At the the study of a defect in DD-RSH-CAM (with r2SCAN+rVV10's lattice and size correction) level, interstitial N in HgZn3Te4 [Pmn21] shows a donor ionisation energy E_C − E_D calculated with DD-RSH-CAM of 1.79 eV, an acceptor charge transition level (CTL) of the defect above E_V in DD-RSH-CAM of 1.11 eV and a deepest defect level from the nearest band edge (DD-RSH-CAM) of 0.97 eV.